DFT results

1. cubic sodium auride (space group Fm-3m, #225): HSE net magnetisation 0.00 μB per formula unit
2. orthorhombic LiMn$_2$O(PO$_4$)$_2$ (space group Pnma, #62): r2SCAN+U magnetic moment per formula unit 0.00 μB
3. GdIrO3 (space group Imm2): r²SCAN (remark: the magnetic order is undecided) total spin moment per formula unit 0.17 μB
4. V2(BO3)(CO3) (space group R32): GGA-PBE net magnetic moment 5.0 μB/formula unit
5. cubic TiCo$_2$Mn (space group Fm-3m, #225): DFT-LDA net magnetisation per formula unit 4.79 μ_B
6. monoclinic RbFeSe$_2$ (space group C2/c, #15): GGA-PBEsol magnetic moment 0.00 μB per formula unit
7. tetragonal ZrAg$_2$ (space group I4/mmm, #139): r²SCAN magnetic moment 0.00 μB per formula unit
8. rhombohedral MnVO$_2$ (space group R-3m, #166): r²SCAN magnetic moment per formula unit 0.00 μB
9. monoclinic niobium oxide diiodide (space group C2, #5): GGA-PBE total spin moment 0.00 μB per formula unit
10. trigonal TaNb$_2$MoCo$_8$ (space group P3m1, #156): r2SCAN+rVV10 (remark: another spin order may be lower) net magnetisation per formula unit 14.15 μ_B
11. triclinic Mn$_{10}$Fe$_{10}$B$_{19}$ (space group P1, #1): r²SCAN net moment per formula unit 40.72 μB
12. FeRh2Se4 (space group P-1): r²SCAN magnetic moment per formula unit 0.00 μB
13. CaBe2(BO3)2 (space group R-3): r2SCAN+rVV10 magnetic moment 0.00 μB per formula unit
14. UAs2 (space group P4/nmm): BEEF-vdW (remark: in its own antiferromagnetic order) magnetic moment 0.00 μB/formula unit
15. monoclinic NbMn$_2$Te$_6$ (space group C2/m, #12): rVV10 (remark: another spin order may be lower) total spin moment 4.13 μB/formula unit
16. orthorhombic Rb$_2$Co$_6$O$_7$ (space group Pnnm, #58): r²SCAN net moment per formula unit 0.00 μB
17. tetragonal Cs$_2$AuI$_7$ (space group I4/mmm, #139): r²SCAN net magnetic moment 0.00 μB per formula unit
18. tetragonal Fe$_4$Co$_3$PtNi$_2$ (space group P4mm, #99): SOGGA (remark: another spin order may be lower) magnetic moment 17.88 μB/formula unit
19. SrBe3O4 (space group P-62c): r2SCAN+rVV10 magnetic moment 0.00 μB/formula unit
20. triclinic MnGa$_2$S$_2$Se$_2$ (space group P1, #1): r2SCAN+rVV10 (remark: other calculations of this phase find no net moment) net moment 5.00 μB/formula unit
21. hexagonal LiYbAs (space group P6$_3$/mmc, #194): GGA-PBE total magnetic moment 0.00 μB/formula unit
22. Fe3B2 (space group P4/mbm): GGA-PBEsol total spin moment 5.08 μB/formula unit
23. tetragonal URuGa$_5$ (space group P4/mmm, #123): PBEsol+SOC (remark: not the ground state) magnetic moment per formula unit 0.95 μB
24. rhombohedral TiAlGa$_2$O$_6$ (space group R3, #146): GGA-PBEsol (remark: another spin order may be lower) net moment 1.00 μB/formula unit
25. tetragonal NaBS$_2$O$_8$ (space group P-4, #81): r²SCAN net magnetisation per formula unit 0.00 μ_B
26. orthorhombic NiAg (space group Pmma, #51): rSCAN (remark: another spin order may be lower) net magnetisation per formula unit 0.51 μ_B
27. tetragonal Y$_2$CrAlO$_6$ (space group P4/mmm, #123): M05-2X (remark: not the ground state) magnetic moment per formula unit 3.0 μB
28. KTl5S3 (space group Cm): r²SCAN magnetic moment 0.00 μB/formula unit
29. indium phosphide: B3LYP total spin moment 0.00 μB per formula unit
30. rhombohedral barium cerate (space group R-3, #148): r²SCAN net magnetic moment 0.00 μB per formula unit
31. monoclinic KLi$_3$Se$_2$ (space group C2/m, #12): r2SCAN+rVV10 total magnetic moment 0.00 μB per formula unit
32. tetragonal Tl$_2$AlF$_5$ (space group P4/mmm, #123): r2SCAN+rVV10 total magnetic moment per formula unit 0.00 μB